Simulation summary

* PtMoS₄ [P6̄m2]: rev-vdW-DF2 cell volume V 111.7 Å³, number of atoms in the cell 6